First-principles data

Task: estimate the r2SCAN result for full-Heusler Ru2TiAl.
Answer: absorption of a small sphere in water (400 to 700 nm) 6.7 μm²/μm³ and absorption of a small sphere in water (700 to 1350 nm) 7.4 μm²/μm³